Simulation summary

PBEsol+D3(BJ) run on Mg2SiO4 in Fd-3m finished: volume of the conventional unit cell (Z = 8) = 521.2 Å³
TM run on orthorhombic Ga2Al3P3As2 in Imm2 finished: unit cell volume = 421.8 Å³, number of atoms in the cell = 20, volume per atom = 21.09 Å³